First-principles data

Compound  Symmetry  Case  Method  S K-edge energy at the first inflection point (full core hole) [eV]  Photon energy of the first S K-edge NEXAFS peak (FCH) [eV]  σ_abs at the first S K-edge XAS peak (FCH) [Mb]  Energy of the strongest S K-edge peak (full core hole) [eV]
Sc2SBr2  P3m1  element: S, hole: whole  r²SCAN, with a whole hole  2470.0  2471.58  0.119  2477.4